{"formula": "monoclinic Ba3P3N7", "sg": "P2/c", "xc": "r²SCAN", "closest P–N contact distance [Å]": 1.60, "closest Ba–N contact distance [Å]": 2.72}
{"formula": "hexagonal Hf2GeN", "sg": "P6_3/mmc", "xc": "r²SCAN", "closest Hf–N contact distance [Å]": 2.25, "closest Hf–Ge contact distance [Å]": 2.80}
{"formula": "tetragonal In6ZrSc", "sg": "P4/mmm", "xc": "r²SCAN", "closest In–In contact distance [Å]": 3.16, "closest Sc–In contact distance [Å]": 3.16, "closest Zr–In contact distance [Å]": 3.17}
{"formula": "trigonal Y2CeN3", "sg": "P-3m1", "xc": "r²SCAN", "closest Y–N contact distance [Å]": 2.45, "closest Ce–N contact distance [Å]": 2.50}
{"formula": "orthorhombic Ru5MnV6", "sg": "Immm", "xc": "r²SCAN", "closest V–Mn contact distance [Å]": 2.53, "closest V–Ru contact distance [Å]": 2.56}
{"formula": "Ba4GeSb", "sg": "Pnma", "xc": "r²SCAN", "closest Ba–Ge contact distance [Å]": 3.29, "closest Ba–Sb contact distance [Å]": 3.44}
{"formula": "cubic Mn3NaCs4Br12", "sg": "Im-3m", "xc": "r2SCAN+U+rVV10", "closest Mn–Br contact distance [Å]": 2.55, "closest Na–Br contact distance [Å]": 2.85, "closest Cs–Br contact distance [Å]": 3.81}
{"formula": "tetragonal In3SbSe2", "sg": "I4/mmm", "xc": "r2SCAN+rVV10", "closest In–Se contact distance [Å]": 2.78, "closest In–Sb contact distance [Å]": 2.96}
{"formula": "tetragonal Au4PdMg3", "sg": "P4/mmm", "xc": "r²SCAN", "closest Mg–Au contact distance [Å]": 2.80, "closest Pd–Au contact distance [Å]": 2.85}
{"formula": "LaYSc2Se4", "sg": "P2/m", "xc": "r²SCAN", "closest Sc–Se contact distance [Å]": 2.72, "closest Y–Se contact distance [Å]": 2.91, "closest La–Se contact distance [Å]": 2.98}
{"formula": "Pd3Au2Ga", "sg": "Cmmm", "xc": "r²SCAN", "closest Pd–Ga contact distance [Å]": 2.62, "closest Pd–Au contact distance [Å]": 2.70}
{"formula": "KMnBrCl2", "sg": "P4/mmm", "xc": "r2SCAN+U+rVV10", "closest Mn–Cl contact distance [Å]": 2.50, "closest Mn–Br contact distance [Å]": 2.68, "closest K–Br contact distance [Å]": 3.53}